Q: What does WC give for rhombohedral BiNaSe2 (No. 160)?
A: The hole effective mass (harmonic mean over directions) is 0.728 m_e.

Task: estimate the r2SCAN result for orthorhombic BaHo2O5Pd (No. 62) (remark: 4f moments left out).
Answer: magnetization M 0.00 μ_B/atom

Q: What does HSE06 give for tetragonal La2MgNZn (No. 123)?
A: The lowest optical-branch frequency at the BZ center (negative for an imaginary mode) is -96.94 cm^-1.

Task: estimate the WC result for cubic FeGeReRh (No. 216).
Answer: density of states within about 0.2 eV of the Fermi energy 1.056 states/eV per atom, Fermi-surface average of vF 2.642 10⁵ m/s, near-EF spin polarization 7.78 % and maximum local spin moment 1.905 μB